Computed values

* Ba3Rh2RuO9 (R3m, no. 160): r2SCAN mean spins with what they induce (Ru) 2 μB